SnBi4S7 [P-3m1] by rVV10 → electron effective mass m* 0.23 mₑ
Sr2CmSbO6 [P21/c] by r²SCAN → electron effective mass m* 0.42 mₑ